MoIr5 (C2/m, No. 12) was studied in r2SCAN, where its unit cell volume equals 172.4 Å³ and its number of atoms in the cell equals 12.
Within GFN1-xTB (tight binding), hcp Sn is found to have a unit cell volume of 40.06 Å³ and a number of atoms in the cell of 2.
La2PtGe2 (C2/m) was studied in r2SCAN, where its unit cell volume equals 493.8 Å³ and its number of formula units Z equals 4.
SrHfPtAs2 (I-4m2, No. 119) was studied in r2SCAN+rVV10, where its unit cell volume (10 atoms) equals 224.0 Å³.